First-principles data

| Crystal | Space group | System | Method | Remark | Result |
|---|---|---|---|---|---|
| AuRuS2O8 | #2 | - | r2SCAN | - | bulk modulus B_0 37 GPa |
| Ag3Ca4F12 | #204 | - | r2SCAN | - | principal EFG component V_zz at the F site 4.63 ×10²¹ V/m²; η_Q(F) 0.48 |
| CuPt3La2Si4 | #115 | - | r2SCAN | - | real part of the relative permittivity at 633 nm 1.4; ε″(633 nm) 12 |
| Ru3NiGd2 | #166 | - | r2SCAN | - | magnetic moment at the Gd site 7.16 μB; magnetic moment at the Ni site -0.03 μB; magnetic moment at the Ru site -0.40 μB |
| Pt2HfNbSe8 | #12 | - | rVV10 | - | min. optical phonon freq. at Γ (imag. as negative) 25.63 1/cm |
| TaHfN2 | #164 | (10-10) slab, 7.7 Å thick | r2SCAN+SOC | - | work function Φ 4.17 eV |
| Mo2WSe4S2 | #156 | - | r2SCAN and r2SCAN+rVV10 | signs depend on the cell's orientation | r33 -0.77 pm/V; r22 0.25 pm/V; r51 0.15 pm/V; r13 0.04 pm/V |
| GaB3N4 | #44 | P = 4 GPa | rev-vdW-DF2 | doubtful | direction-averaged hole mass m_h (harmonic mean) 0.750 m0 |
| Sc7Ga3N2 | Cmmm | - | r2SCAN | - | average volume per atom 17.2 Å^3/atom |
| Rb2OHI | #11 | - | r2SCAN+rVV10 shifted to the HSE06 gap | - | energy at which direct absorption first reaches 1 per micrometre 4.70 eV; computed absorption onset relative to the band gap 0.11 eV; energy at which direct absorption first reaches 10 per micrometre 5.94 eV; α_direct at λ = 589 nm 0.00 per μm; ideal solar cell efficiency for a 0.5 μm thick absorber with direct absorption only 0.0 % |
| Sr5B3O9Cl | #20 | - | r2SCAN | - | effective electron mass in the c direction 0.52 m0; effective electron mass in the b direction 0.61 m0; effective electron mass in the a direction 0.65 m0 |
| ZrHfCa2P4 | #10 | - | r2SCAN | - | principal EFG component V_zz at the Hf site -4.26 ×10²¹ V/m²; η_Q(Hf) 0.06; magnitude of C_Q(Hf) 347 MHz; highest pure quadrupole resonance frequency of hafnium 74.3 MHz; principal EFG component V_zz at the Zr site -1.82 ×10²¹ V/m²; η_Q(Zr) 0.02 |